Calculated properties

Nb<sub>2</sub>PtSe<sub>4</sub>S<sub>2</sub> in #12 by r2SCAN+rVV10 → out-of-plane distance between a layer's outermost nuclei 3.53 Å, basal spacing of the crystal 6.07 Å, shortest interatomic distance between layers 3.54 Å
zirconium chloride (ZrCl<sub>3</sub>) in #12 by r2SCAN+rVV10 → out-of-plane distance between a layer's outermost nuclei 3.37 Å, basal spacing of the crystal 6.07 Å, shortest interatomic distance between layers 3.52 Å
ScPSe<sub>4</sub> in #2 by r2SCAN+rVV10 → out-of-plane distance between a layer's outermost nuclei 5.19 Å, basal spacing of the crystal 6.91 Å, shortest interatomic distance between layers 3.62 Å